Simulation summary

Calculations on a PtSnTe(2 1 0) slab (P2$_1$3) (top layer Te, then Pt, from the bulk band edges) with r2SCAN yield a surface EA of 4.72 eV.

With AFQMC on cohesion (against r²SCAN+rVV10), we obtain for MgIn$_2$Se$_2$S$_2$ (R$\bar{3}$m) a change in cohesive energy on going from DFT to auxiliary-field QMC of -0.06 eV/atom.

Calculations on CaLa$_2$Ru$_6$P$_6$ (Immm) with r2SCAN yield a La quadrupolar coupling magnitude of 32.3 MHz and a frequency of the uppermost La NQR line of 6.88 MHz.

Calculations on NiPd$_2$Pt$_2$ (R$\bar{3}$m) with r2SCAN yield a mean Bader effective charge Q$_B$ of Ni of 0.49 e, a mean Bader effective charge Q$_B$ of Pd of 0.02 e and a mean Bader effective charge Q$_B$ of Pt of -0.26 e.